DFT results

Crystal	Functional	Remark	Result
2D heterostructure MoSi$_{2}$N$_{4}$/arsenene	r2SCAN+rVV10 with HSE06 band edges	this method failed a lab check: barrier for holes	barrier height for holes going from arsenene to MoSi$_{2}$N$_{4}$ 0.346 eV
2D heterostructure LaOBr/Bi$_{2}$Se$_{3}$	r2SCAN+rVV10 with HSE06 band edges	this method failed a lab check: barrier for holes	barrier height for holes going from Bi$_{2}$Se$_{3}$ to LaOBr 1.60 eV
In2Se3-oct on MoS2	r2SCAN+rVV10 with HSE06 band edges	this method failed a lab check: barrier for holes	barrier height for holes going from MoS$_{2}$ to In$_{2}$Se$_{3}$-oct 0.567 eV
PtSeS on WSTe	r2SCAN+rVV10 with HSE06 band edges	unreliable, as it has next to no gap; this method failed a lab check: barrier for holes	barrier height for holes going from WSTe to PtSeS 1.613 eV
2D heterostructure PtSSe/MoTe$_{2}$	r2SCAN+rVV10 with HSE06 band edges	this method failed a lab check: barrier for holes	barrier height for holes going from MoTe$_{2}$ to PtSSe 0.867 eV
2D heterostructure MoSSe/PtSeS	r2SCAN+rVV10 with HSE06 band edges	this method failed a lab check: barrier for holes	barrier height for holes going from PtSeS to MoSSe -1.04 eV
CH on Mo0.5W0.5S2	r2SCAN+rVV10 with HSE06 band edges	this method failed a lab check: barrier for holes	barrier height for holes going from Mo$_{0.5}$W$_{0.5}$S$_{2}$ to CH -0.681 eV
2D heterostructure PdS$_{2}$/MoSe$_{2}$	r2SCAN+rVV10 with HSE06 band edges	this method failed a lab check: barrier for holes	barrier height for holes going from MoSe$_{2}$ to PdS$_{2}$ 0.598 eV
GaTe on ZrS3	r2SCAN+rVV10 with HSE06 band edges	this method failed a lab check: barrier for holes	barrier height for holes going from ZrS$_{3}$ to GaTe -0.910 eV
2D heterostructure MgI$_{2}$/WTeS	r2SCAN+rVV10 with HSE06 band edges	this method failed a lab check: barrier for holes	barrier height for holes going from WTeS to MgI$_{2}$ 0.731 eV
2D heterostructure WTe$_{2}$/Mo$_{0.75}$W$_{0.25}$Se$_{2}$	r2SCAN+rVV10 with HSE06 band edges	this method failed a lab check: barrier for holes	barrier height for holes going from Mo$_{0.75}$W$_{0.25}$Se$_{2}$ to WTe$_{2}$ -0.787 eV
2D heterostructure PdSe$_{2}$/ZrSeS	r2SCAN+rVV10 with HSE06 band edges	this method failed a lab check: barrier for holes	barrier height for holes going from ZrSeS to PdSe$_{2}$ -0.201 eV